Simulation summary

ZrCl4 [P2/c] by r2SCAN+rVV10 => elastic constant (C44) 10.3 GPa, elastic constant (C55) 7.0 GPa, elastic constant (C66) 7.2 GPa, elastic constant (C15) 2.8 GPa, elastic constant (C25) -2.3 GPa, elastic constant (C35) -6.3 GPa
rhombohedral Mg2Cd3S3Se2 [R3m, rhombohedral], -3% equibiaxial strain in (0001) by DFT (PBEsol) => lowest optical phonon at the zone centre (negative if imaginary) 23.87 cm⁻¹
trigonal MnHfBr6 [P-31c, trigonal] by r2SCAN+U+rVV10 => net moment 0.00 μB/atom
rhombohedral Sc2Te3 [R-3, rhombohedral] by r2SCAN+rVV10 => mean Bader basin volume (Sc) 11.7 Å³, mean Bader basin volume (Te) 42.1 Å³
Ba5Ta4O15 [P-3m1], +3% biaxial strain in the (0001) plane by r2SCAN meta-GGA => strain normal to the (0001) plane -2.042 %
triclinic HfZrO4(001) [baddeleyite (001)] grown on ScAlN2(010) [wurtzite (10-10)] by r2SCAN+rVV10 => work of separation 2.38 J/m², shortest distance across 2.07 Å, interface dipole 1.81 eV
tetragonal BaZnSb2 [P4/nmm, tetragonal], +2.4% equibiaxial strain in (001) by PET-OMAD-S (machine-learned potential) => volume 29.6 Å³/atom
orthorhombic Cd3BeO4 [Pmn21, orthorhombic], 300 K by r2SCAN meta-GGA => lattice thermal conductivity within one 100 nm grain (a) 3.2 W/(m K), lattice thermal conductivity within one 100 nm grain (b) 2.5 W/(m K), lattice thermal conductivity within one 100 nm grain (c) 4.1 W/(m K)
BaLaMnNbO6 [P1] by r2SCAN+U shifted to the HSE06 gap => refractive index at 589 nm (nearly perpendicular to the ab plane) 2.21, refractive index at 589 nm (at 23° from b) 2.22, refractive index at 589 nm (at 8° from a) 2.23
hexagonal Ca3CuIn3Sn2 [P-62m, hexagonal] by r2SCAN meta-GGA => colour CIELAB (L*) 82, colour CIELAB (a*) 2, colour CIELAB (b*) 5, colour CIELAB (C*) 5
monoclinic PbN3Cl [P21/m, monoclinic], uniaxial [001] strain of +2.4%, laterally clamped by SevenNet-l3i5 (machine-learned potential) (remark: doubtful: it relaxed to a cell whose proportions differ from the given one's by over 8%) => energy relative to the unstrained cell 1.038 meV/atom, uniaxial stress, positive in tension 0.704 GPa
Zn2SeS [P-4m2], (100) surface, ending in ZnS over ZnSe, from the bulk band edges by HSE06 hybrid DFT => surface electron affinity 3.60 eV